Simulation summary

Al2CaSe4 (No. 66), 600 K | r²SCAN+rVV10 | cubic forces at classical thermal displacements percent of harmonic 23 | four phonon percent of heat carrying phonons scattering 17 | tunnelling percent of conductivity 18
MoWSe2S2 (No. 164) | r²SCAN+rVV10 | mean phonon frequency (W) 169 cm-1 | mean phonon frequency (Mo) 243 cm-1 | mean phonon frequency (Se) 196 cm-1 | mean phonon frequency (S) 329 cm-1
Sn2Pd3Mg2 (No. 160) | mBEEF | density of states within about 0.4 eV of the Fermi level 0.366 states/eV per atom
AgZr2S4 (No. 141) | revTPSS | density of states within about 0.4 eV of the Fermi level 0.399 states/eV per atom
SrLi2SiO4 (No. 121) | r²SCAN | nearest neighbours (Si–O) 1.64 Å | nearest neighbours (Li–O) 2.02 Å | nearest neighbours (Sr–O) 2.50 Å
Pd9Bi2Sb (P4/mmm) | r²SCAN | shear modulus 27.0 GPa | Young's modulus 76.2 GPa | Poisson ratio 0.41 | density 12.2 g/cm³ | hydrostatic bulk modulus 144 GPa | universal anisotropy index 0.08
HfO2 (No. 29), Sr–Ta defect pair (Sr_Hf–Ta_Hf) | HSE06 (remark: some electrons of Sr_Hf–Ta_Hf(-5) may be the host's own; Sr_Hf–Ta_Hf(-5) may not be converged) | net spin moment (charge -5) 0 μB
gamma-Sr2GeSe4, missing Ge atom (v_Ge) | r²SCAN+rVV10 with HSE06 band edges | unpaired electrons (charge +2) 0.00 | unpaired electrons (charge +1) 1 | unpaired electrons (charge 0) 0.00 | unpaired electrons (charge -3) 1 | unpaired electrons (charge -4) 0.00
Li3TbBi2 (P-3m1) | r²SCAN | formation energy -0.82 eV per atom
NbCuCs2Se4 (No. 70) | PBE0 | formation energy -1.15 eV per atom
NbLaO4 (No. 36) | r²SCAN | theoretical non-polar reference's band gap 2.75 eV
TaRbO3 (No. 221) | PBEsol (remark: doubtful: two programs disagree under PBEsol) | lowest optical phonon at the zone centre (negative if imaginary) -74.56 cm⁻¹
In3Pt4CaSr2 (No. 115) | r²SCAN | absorption of a small sphere in water (400 to 700 nm) 28 μm²/μm³ | absorption of a small sphere in water (700 to 1350 nm) 6.9 μm²/μm³
Ta2Ni3Al (P63/mmc) | r²SCAN | site moments (Ta) 0.45 μB | site moments (Ni) 0.39 μB
InScY2Na4S8 (No. 12), at the lattice parameters of Na4Y2ScInSe8 | PBEsol | theoretical band gap 1.01 eV
Y2CoSi (P63/mmc) | r²SCAN | formation energy -0.47 eV per atom
TiBa2S4 (No. 62), F at the S position (F_S), Wyckoff site 4c, atomic coordinates 0.19, 0.25, 0.4 | HSE06 (remark: further charges may be stable) | transition level above valence band (+1/0) 2.49 eV | transition level below conduction band (+1/0) 0.47 eV
AcPm3K4O8 (No. 166) | r²SCAN | nearest neighbours (Pm–O) 2.40 Å | nearest neighbours (Ac–O) 2.50 Å | nearest neighbours (K–O) 2.79 Å
Ga4Pt2RhLa (No. 166) | r²SCAN | interband ε2 (3 eV) 12 | interband ε2 (5 eV) 8.2
ZnMgBa (No. 12) | r²SCAN | mean Bader basin volume (Ba) 34.6 Å³ | mean Bader basin volume (Mg) 26.4 Å³ | mean Bader basin volume (Zn) 35.3 Å³
LaCoGa2 (Cmmm) | r²SCAN | states at the Fermi level 0.58 per eV per atom
Ti3Zn2Ga (P4/mmm), (110) surface, 7.9 Å film | PBEsol | work function 4.06 eV
W2C (No. 60) | r²SCAN | phonon energy below which half of the resistivity at 77 K lies 14 meV
Ca3As2P (P-62m) | r²SCAN+rVV10 and r²SCAN | largest longitudinal e 0.02 C/m² | largest longitudinal d 0.3 pC/N | largest shear d 0.5 pC/N | size of hydrostatic d 0.0 pC/N | largest longitudinal g 2.9 mV m/N | largest thickness coupling k2 0.0 %
AuNiAgF6 (No. 163) | HSE06 | sizes of the largest moments within atomic spheres (Ni) 1.76 μB | sizes of the largest moments within atomic spheres (Au) 1.01 μB | sizes of the largest moments within atomic spheres (F) 0.17 μB
Zr2NbRu (P4/mmm) | r²SCAN | electrons per atom (filled shells, Zr 4d) 3.0 | band centre from the Fermi level (filled shells, Zr 4d) -2.06 eV | electrons per atom (filled shells, Nb 4d) 4.3 | band centre from the Fermi level (filled shells, Nb 4d) -1.47 eV | electrons per atom (filled shells, Ru 4d) 7.4 | band centre from the Fermi level (filled shells, Ru 4d) -2.52 eV
C4S6 (P21/c) | r²SCAN+rVV10 shifted to the HSE06 gap | theoretical onset above band gap 0.13 eV | onset of direct absorption at 10 per μm 2.59 eV | direct absorption at 589 nm 0.00 per μm | efficiency of an ideal solar cell 0.5 μm thick by direct absorption 13.0 %
V3Sb(100) (Pm-3n) deposited on MgO(100) (Fm-3m) | r²SCAN+rVV10 | shortest distance across 2.04 Å | interface dipole 1.19 eV
TaYN2 (No. 166) | PBEsol | density of states within about 0.2 eV of the Fermi level 0.332 states/eV per atom | mean Fermi velocity 6.494 10⁵ m/s | shear modulus (Hill average) 151.0 GPa | Young's modulus (Hill average) 378.9 GPa | elastic constant C11 440.4 GPa | elastic constant C12 142.1 GPa
Sn4PtRuCa2 (No. 38) | r²SCAN | interband ε2 (0.5 eV) 54 | interband ε2 (0.75 eV) 33 | interband ε2 (1 eV) 21 | interband ε2 (1.25 eV) 24 | interband ε2 (1.5 eV) 18 | interband ε2 (2 eV) 15
C10H18CaCl2F2N2O4 (P21) | r²SCAN+rVV10 | electron density of states mass 7.4 m_e | effective density of conduction states at 300 K 5.1e+20 per cm³ | distance to the next conduction band 0.00 eV | hole mass 6.2 m_e | hole density of states mass 6.2 m_e | effective density of valence states at 300 K 3.8e+20 per cm³
InPtLu (No. 189) | Eliashberg theory (on r²SCAN's linear response, with PBEsol's spin-orbit correction) | Sommerfeld coefficient γ in r2SCAN, with any correction for spin-orbit coupling 7.47 mJ/(mol K²) | superconducting temperature by anisotropic Eliashberg theory in r2SCAN, with any correction for spin-orbit coupling 1.0 K | electron-phonon coupling λ 0.52 | superconducting temperature by isotropic Eliashberg theory 0.9 K | London penetration depth without defects 66 nm | coherence length without defects in r2SCAN, with any correction for spin-orbit coupling 390 nm